DFT results

crystal & symmetry & functional & remark & result \\
\hline
SrLaMgTaO6 & Pc & DFT-r2SCAN & - & unit cell volume 254.0 Å³; number of formula units Z 2 \\
CsHg4As3 & No. 123 & PET-MAD-S 1.6 (machine-learned potential) & doubtful: it relaxed to a cell whose proportions differ from the given one's by over 8% & unit cell volume 231.2 Å³; number of atoms in the cell 8 \\
Y2InS & No. 166 & r2SCAN+rVV10 & - & unit cell volume (hexagonal axes, Z = 3) 297.1 Å³ \\
LaMn2B6 & No. 71 & DFT-r2SCAN & - & unit cell volume 174.1 Å³; number of atoms in the cell 18 \\
Sc2SbS & No. 166 & MACE-MPA-0 (machine-learned potential) & - & unit cell volume (hexagonal axes, Z = 3) 255.2 Å³ \\
ordered Hg0.5Zn0.5S & No. 160 & DFT-PBEsol & - & unit cell volume (hexagonal axes) 265.4 Å³; number of atoms in the cell 12; volume per atom 22.12 Å³ \\
Mn3MoO6 & No. 148 & MACE-MPA-0 (machine-learned potential) & - & unit cell volume (hexagonal axes, 60 atoms) 756.5 Å³; volume per atom 12.61 Å³ \\
CdZnGeO4 & No. 74 & WC & - & unit cell volume 331.0 Å³; number of atoms in the cell 28 \\